Simulation summary

1. Ir2Se3 in R-3c: r2SCAN + spin-orbit coupling (remark: The undoped crystal's own electrons and holes change the coefficient by 10 μV/K or more up to 10¹⁸ per cm³ at 600 K and up to 10¹⁹ at 900 K, and the second set's often at heavier doping and lower temperature too. Those values hang on the gap, and on giving electrons and holes the same relaxation time. r2SCAN usually makes a gap too narrow. HSE06 gives these bands a gap of 1.07 eV) undoped Seebeck coefficient (a, 300 K) 245 μV/K, undoped Seebeck coefficient (a, 600 K) 70 μV/K, undoped Seebeck coefficient (a, 900 K) 25 μV/K, undoped Seebeck coefficient (c, 300 K) 413 μV/K, undoped Seebeck coefficient (c, 600 K) 126 μV/K, undoped Seebeck coefficient (c, 900 K) 58 μV/K
2. ScIr3B4 in P63/m: r2SCAN + spin-orbit coupling (remark: The undoped crystal's own electrons and holes change the coefficient by 10 μV/K or more up to 10²¹ per cm³ at 300 K, up to 10²¹ at 600 K and up to 10²¹ at 900 K, and the second set's often at heavier doping and lower temperature too. Those values hang on the overlap, and on giving electrons and holes the same relaxation time. r2SCAN can close a real gap. HSE06 gives these bands no gap) undoped Seebeck coefficient (a, 300 K) 36 μV/K, undoped Seebeck coefficient (a, 600 K) 41 μV/K, undoped Seebeck coefficient (a, 900 K) 31 μV/K, undoped Seebeck coefficient (c, 300 K) 18 μV/K, undoped Seebeck coefficient (c, 600 K) 11 μV/K, undoped Seebeck coefficient (c, 900 K) -5 μV/K
3. La3SbO3 in C2/m: r2SCAN + spin-orbit coupling (remark: The undoped crystal's own electrons and holes change the coefficient by 10 μV/K or more up to 10¹⁸ per cm³ at 900 K, and the second set's often at heavier doping and lower temperature too. Those values hang on the gap, and on giving electrons and holes the same relaxation time. r2SCAN usually makes a gap too narrow. HSE06 gives these bands a gap of 1.26 eV) undoped Seebeck coefficient (best conducting, 600 K) 899 μV/K, undoped Seebeck coefficient (best conducting, 900 K) 634 μV/K, undoped Seebeck coefficient (second, 600 K) -795 μV/K, undoped Seebeck coefficient (second, 900 K) -586 μV/K, undoped Seebeck coefficient (third, 600 K) -754 μV/K, undoped Seebeck coefficient (third, 900 K) -585 μV/K
4. orthorhombic Ga5As3S3 in Pmm2, orthorhombic: r2SCAN + spin-orbit coupling undoped Seebeck coefficient (a, 900 K) 64 μV/K, undoped Seebeck coefficient (b, 900 K) -848 μV/K, undoped Seebeck coefficient (c, 900 K) -466 μV/K
5. orthorhombic Sr4Bi2S in Cmce, orthorhombic: r2SCAN + spin-orbit coupling (remark: The undoped crystal's own electrons and holes change the coefficient by 10 μV/K or more up to 10¹⁸ per cm³ at 900 K, and the second set's often at heavier doping and lower temperature too. Those values hang on the gap, and on giving electrons and holes the same relaxation time. r2SCAN usually makes a gap too narrow. HSE06 gives these bands a gap of 0.62 eV) undoped Seebeck coefficient (600 K) -355 μV/K, undoped Seebeck coefficient (900 K) -260 μV/K
6. ZnSnAs2 in R3m: r2SCAN + spin-orbit coupling (remark: The undoped crystal's own electrons and holes change the coefficient by 10 μV/K or more up to 10¹⁹ per cm³ at 300 K, up to 10²⁰ at 600 K and up to 10²⁰ at 900 K, and the second set's often at heavier doping and lower temperature too. Those values, of which some even have their sign reversed, hang on the gap, and on giving electrons and holes the same relaxation time. r2SCAN usually makes a gap too narrow. HSE06 gives these bands a gap of 0.04 eV) undoped Seebeck coefficient (300 K) -82 μV/K, undoped Seebeck coefficient (600 K) -94 μV/K, undoped Seebeck coefficient (900 K) -92 μV/K
7. rhombohedral TlDySe2 in R-3m, rhombohedral: HSE06 undoped Seebeck coefficient (900 K) 364 μV/K
8. orthorhombic HgCd2Te2Se in Cmc21, orthorhombic: HSE06 + spin-orbit coupling undoped Seebeck coefficient (600 K) -528 μV/K, undoped Seebeck coefficient (900 K) -350 μV/K
9. monoclinic Sb2AsSe2 in C2/m, monoclinic: r2SCAN + spin-orbit coupling (remark: The undoped crystal's own electrons and holes change the coefficient by 10 μV/K or more up to 10¹⁹ per cm³ at 300 K, up to 10¹⁹ at 600 K and up to 10²⁰ at 900 K, and the second set's often at heavier doping and lower temperature too. Those values, of which some even have their sign reversed, hang on the gap, and on giving electrons and holes the same relaxation time. r2SCAN usually makes a gap too narrow. HSE06 gives these bands a gap of 0.29 eV) undoped Seebeck coefficient (third, 300 K) 119 μV/K, undoped Seebeck coefficient (third, 600 K) 164 μV/K, undoped Seebeck coefficient (third, 900 K) 191 μV/K
10. monoclinic ordered Bi2Te0.5S2.5 in C2/m, monoclinic: r2SCAN + spin-orbit coupling (remark: The undoped crystal's own electrons and holes change the coefficient by 10 μV/K or more up to 10¹⁸ per cm³ at 300 K, up to 10²⁰ at 600 K and up to 10²⁰ at 900 K, and the second set's often at heavier doping and lower temperature too. Those values, of which some even have their sign reversed, hang on the gap, and on giving electrons and holes the same relaxation time. r2SCAN usually makes a gap too narrow. HSE06 gives these bands a gap of 0.33 eV) undoped Seebeck coefficient (third, 600 K) 340 μV/K, undoped Seebeck coefficient (third, 900 K) 289 μV/K
11. orthorhombic Na2CuAs in Cmcm, orthorhombic: r2SCAN + spin-orbit coupling (remark: The undoped crystal's own electrons and holes change the coefficient by 10 μV/K or more up to 10¹⁹ per cm³ at 900 K, and the second set's often at heavier doping and lower temperature too. Those values hang on the gap, and on giving electrons and holes the same relaxation time. r2SCAN usually makes a gap too narrow. HSE06 gives these bands a gap of 1.27 eV) undoped Seebeck coefficient (a, 600 K) -287 μV/K, undoped Seebeck coefficient (a, 900 K) -299 μV/K, undoped Seebeck coefficient (b, 600 K) -470 μV/K, undoped Seebeck coefficient (b, 900 K) -376 μV/K, undoped Seebeck coefficient (c, 600 K) -294 μV/K, undoped Seebeck coefficient (c, 900 K) -218 μV/K
12. monoclinic InTe2Se in P21/m, monoclinic: r2SCAN + spin-orbit coupling (remark: The undoped crystal's own electrons and holes change the coefficient by 10 μV/K or more up to 10²¹ per cm³ at 300 K, up to 10²¹ at 600 K and up to 10²¹ at 900 K, and the second set's often at heavier doping and lower temperature too. Those values, of which some even have their sign reversed, hang on the overlap, and on giving electrons and holes the same relaxation time. r2SCAN can close a real gap) undoped Seebeck coefficient (best conducting, 300 K) 0 μV/K, undoped Seebeck coefficient (best conducting, 600 K) 0 μV/K, undoped Seebeck coefficient (best conducting, 900 K) 0 μV/K, undoped Seebeck coefficient (second, 300 K) 0 μV/K
13. trigonal Nb3TeCl7 in P-3m1, trigonal: r2SCAN + spin-orbit coupling (remark: The undoped crystal's own electrons and holes change the coefficient by 10 μV/K or more up to 10¹⁸ per cm³ at 600 K and up to 10²⁰ at 900 K, and the second set's often at heavier doping and lower temperature too. Those values, of which some even have their sign reversed, hang on the gap, and on giving electrons and holes the same relaxation time. r2SCAN usually makes a gap too narrow. HSE06 gives these bands a gap of 1.57 eV; The holes are so heavy that they may hop rather than move in bands, which the calculation assumes) undoped Seebeck coefficient (a, 600 K) -170 μV/K, undoped Seebeck coefficient (a, 900 K) -190 μV/K
14. rhombohedral rhodium(III) sulfate (Rh2(SO4)3) in R-3, rhombohedral: r2SCAN + spin-orbit coupling (remark: The holes are so heavy that they may hop rather than move in bands, which the calculation assumes) undoped Seebeck coefficient (900 K) -505 μV/K
15. ZnIn2Se3S in P1: r2SCAN + spin-orbit coupling undoped Seebeck coefficient (900 K) -561 μV/K
16. trigonal BiPtSbO6 in P-31c, trigonal: r2SCAN + spin-orbit coupling undoped Seebeck coefficient (a, 900 K) -304 μV/K, undoped Seebeck coefficient (c, 900 K) -508 μV/K
17. Mg3Cu2Zn2P4 in P-3m1: r2SCAN + spin-orbit coupling (remark: The undoped crystal's own electrons and holes change the coefficient by 10 μV/K or more up to 10²⁰ per cm³ at 300 K, up to 10²⁰ at 600 K and up to 10²⁰ at 900 K, and the second set's often at heavier doping and lower temperature too. Those values, of which some even have their sign reversed, hang on the overlap, and on giving electrons and holes the same relaxation time. r2SCAN can close a real gap. HSE06 gives these bands a gap of 0.13 eV) undoped Seebeck coefficient (a, 300 K) 16 μV/K, undoped Seebeck coefficient (a, 600 K) 23 μV/K, undoped Seebeck coefficient (a, 900 K) 27 μV/K, undoped Seebeck coefficient (c, 300 K) -132 μV/K, undoped Seebeck coefficient (c, 600 K) -183 μV/K, undoped Seebeck coefficient (c, 900 K) -203 μV/K
18. rhombohedral Ca2Pt3O8 in R-3m, rhombohedral: r2SCAN + spin-orbit coupling (remark: The undoped crystal's own electrons and holes change the coefficient by 10 μV/K or more up to 10¹⁸ per cm³ at 900 K, and the second set's often at heavier doping and lower temperature too. Those values hang on the gap, and on giving electrons and holes the same relaxation time. r2SCAN usually makes a gap too narrow. HSE06 gives these bands a gap of 2.98 eV) undoped Seebeck coefficient (900 K) -434 μV/K
19. orthorhombic BaYAuTe2Se in Cmcm, orthorhombic: r2SCAN + spin-orbit coupling (remark: The undoped crystal's own electrons and holes change the coefficient by 10 μV/K or more up to 10¹⁸ per cm³ at 900 K, and the second set's often at heavier doping and lower temperature too. Those values hang on the gap, and on giving electrons and holes the same relaxation time. r2SCAN usually makes a gap too narrow. HSE06 gives these bands a gap of 1.18 eV) undoped Seebeck coefficient (600 K) 147 μV/K, undoped Seebeck coefficient (900 K) 59 μV/K
20. orthorhombic MgNi2H3 in Cmce, orthorhombic: r2SCAN + spin-orbit coupling (remark: The undoped crystal's own electrons and holes change the coefficient by 10 μV/K or more up to 10²⁰ per cm³ at 300 K, up to 10²¹ at 600 K and up to 10²¹ at 900 K, and the second set's often at heavier doping and lower temperature too. Those values hang on the overlap, and on giving electrons and holes the same relaxation time. r2SCAN can close a real gap) undoped Seebeck coefficient (c, 300 K) -4 μV/K, undoped Seebeck coefficient (c, 600 K) -7 μV/K, undoped Seebeck coefficient (c, 900 K) -11 μV/K
21. orthorhombic BaCaZnP2 in Cmc21, orthorhombic: r2SCAN + spin-orbit coupling (remark: The undoped crystal's own electrons and holes change the coefficient by 10 μV/K or more up to 10¹⁸ per cm³ at 900 K, and the second set's often at heavier doping and lower temperature too. Those values hang on the gap, and on giving electrons and holes the same relaxation time. r2SCAN usually makes a gap too narrow. HSE06 gives these bands a gap of 1.18 eV) undoped Seebeck coefficient (600 K) -202 μV/K, undoped Seebeck coefficient (900 K) -142 μV/K
22. tetragonal Ga2SiS in I-42d, tetragonal: r2SCAN + spin-orbit coupling undoped Seebeck coefficient (900 K) -360 μV/K
23. trigonal BaMg5Sb4 in P-3m1, trigonal: HSE06 + spin-orbit coupling undoped Seebeck coefficient (600 K) -169 μV/K, undoped Seebeck coefficient (900 K) -184 μV/K
24. ScCuSi in Pnma: r2SCAN + spin-orbit coupling (remark: The undoped crystal's own electrons and holes change the coefficient by 10 μV/K or more up to 10²¹ per cm³ at 300 K, up to 10²¹ at 600 K and up to 10²¹ at 900 K, and the second set's often at heavier doping and lower temperature too. Those values hang on the overlap, and on giving electrons and holes the same relaxation time. r2SCAN can close a real gap. HSE06 gives these bands no gap) undoped Seebeck coefficient (300 K) 9 μV/K, undoped Seebeck coefficient (600 K) 7 μV/K, undoped Seebeck coefficient (900 K) 5 μV/K